Computed values

We ran DFT-r2SCAN on Y2RhSb (space group Amm2) and found that its first-neighbor distance r(Y–Rh) is 2.85 Å and its first-neighbor distance r(Rh–Sb) is 2.86 Å.

When Pd4 Sn7 Sr3 (space group C2/m, monoclinic) is calculated with DFT-r2SCAN, the first-neighbor distance r(Pd–Sn) is 2.70 Å, the first-neighbor distance r(Sr–Pd) is 3.30 Å and the first-neighbor distance r(Sr–Sn) is 3.32 Å.

We ran DFT-r2SCAN on Li₂SO₄·H₂O (space group P2₁, monoclinic) and found that its first-neighbor distance r(H–O) is 0.97 Å, its first-neighbor distance r(S–O) is 1.47 Å and its first-neighbor distance r(Li–O) is 1.91 Å.

When Ca5Ga (space group P4/mmm) is calculated with DFT-r2SCAN, the first-neighbor distance r(Ca–Ga) is 3.19 Å and the shortest Ca–Ca bond length is 3.49 Å.

We ran DFT-r2SCAN on Pr₂Be₂SiO₇ melilite and found that its first-neighbor distance r(Be–O) is 1.57 Å, its first-neighbor distance r(Si–O) is 1.64 Å and its first-neighbor distance r(Pr–O) is 2.37 Å.

When Ir2 Te2 Y7 (space group Imm2, orthorhombic) is calculated with DFT-r2SCAN, the first-neighbor distance r(Y–Ir) is 2.86 Å and the first-neighbor distance r(Y–Te) is 3.13 Å.

When Co2 In9 K1 (space group P6/mmm, hexagonal) is calculated with DFT-r2SCAN, the first-neighbor distance r(Co–In) is 2.53 Å and the first-neighbor distance r(K–In) is 3.82 Å.

We ran DFT-r2SCAN on Co2 Sc2 Zr1 (space group P4/mbm, tetragonal) and found that its shortest Co–Co bond length is 2.17 Å, its first-neighbor distance r(Zr–Co) is 2.59 Å and its first-neighbor distance r(Sc–Co) is 2.86 Å.

We ran DFT-r2SCAN on Ti2Ni5Cu (space group I4/mmm) and found that its first-neighbor distance r(Ni–Cu) is 2.53 Å, its shortest Ni–Ni bond length is 2.53 Å and its first-neighbor distance r(Ti–Ni) is 2.53 Å.

When B1 O4 Sr1 Y1 (space group Pnma, orthorhombic) is calculated with DFT-r2SCAN, the first-neighbor distance r(B–O) is 1.38 Å, the first-neighbor distance r(Y–O) is 2.21 Å and the first-neighbor distance r(Sr–O) is 2.39 Å.

When Cu2 Mn3 O24 P6 Sn1 (space group P1, triclinic) is calculated with r2SCAN+U, the first-neighbor distance r(P–O) is 1.48 Å, the first-neighbor distance r(Mn–O) is 1.84 Å, the first-neighbor distance r(Cu–O) is 1.96 Å and the first-neighbor distance r(Sn–O) is 1.97 Å.

When Ba2CaLaS4 (space group P2/m) is calculated with r2SCAN+rVV10, the first-neighbor distance r(Ca–S) is 2.91 Å, the first-neighbor distance r(La–S) is 2.93 Å and the first-neighbor distance r(Ba–S) is 3.14 Å.

We ran DFT-r2SCAN on Ta8 W1 (space group I4/mmm, tetragonal) and found that its first-neighbor distance r(Ta–W) is 2.80 Å and its shortest Ta–Ta bond length is 2.83 Å.

When Ac1 Cs2 Ga1 I6 (space group C2/m, monoclinic) is calculated with r2SCAN+rVV10, the first-neighbor distance r(Ga–I) is 3.18 Å, the first-neighbor distance r(Ac–I) is 3.24 Å and the first-neighbor distance r(Cs–I) is 3.80 Å.

We ran DFT-r2SCAN on Nb1 O5 Rb1 Ti1 (space group Pnma, orthorhombic) and found that its first-neighbor distance r(Nb–O) is 1.78 Å, its first-neighbor distance r(Ti–O) is 1.78 Å and its first-neighbor distance r(Rb–O) is 2.91 Å.

We ran r2SCAN+rVV10 on Cr1 Sb2 Se6 Tl3 (space group C2/m, monoclinic) and found that its first-neighbor distance r(Cr–Se) is 2.58 Å, its first-neighbor distance r(Sb–Se) is 2.85 Å and its first-neighbor distance r(Tl–Se) is 3.19 Å.

We ran DFT-r2SCAN on Ga3 Hf5 (space group P6₃/mcm, hexagonal) and found that its first-neighbor distance r(Hf–Ga) is 2.73 Å.

We ran r2SCAN+rVV10 on Cl1 H1 I1 Tb1 (space group R3m, rhombohedral) and found that its first-neighbor distance r(Tb–H) is 2.24 Å, its first-neighbor distance r(Tb–Cl) is 2.80 Å and its first-neighbor distance r(H–I) is 3.08 Å.

We ran DFT-r2SCAN on As2 Hf6 Zn1 (space group P-62m, hexagonal) and found that its first-neighbor distance r(Hf–Zn) is 2.61 Å and its first-neighbor distance r(Hf–As) is 2.79 Å.

When Hf1 Pd5 (space group Cmmm, orthorhombic) is calculated with DFT-r2SCAN, the first-neighbor distance r(Hf–Pd) is 2.77 Å and the shortest Pd–Pd bond length is 2.77 Å.

We ran r2SCAN+rVV10 on RbCa2NpBr8 (space group P2/m) and found that its first-neighbor distance r(Ca–Br) is 2.85 Å, its first-neighbor distance r(Np–Br) is 2.87 Å and its first-neighbor distance r(Rb–Br) is 3.23 Å.

We ran r2SCAN+rVV10 on Br6 In1 K1 Sn2 (space group C2/c, monoclinic) and found that its first-neighbor distance r(Sn–Br) is 2.72 Å, its first-neighbor distance r(K–Br) is 3.21 Å and its first-neighbor distance r(In–Br) is 3.26 Å.

We ran DFT-r2SCAN on Al2 Eu1 S4 (space group Cccm, orthorhombic) and found that its first-neighbor distance r(Al–S) is 2.24 Å and its first-neighbor distance r(Eu–S) is 3.09 Å.

When 1T-NbS₂ (space group P-3m1, trigonal) is calculated with r2SCAN+rVV10, the first-neighbor distance r(Nb–S) is 2.48 Å.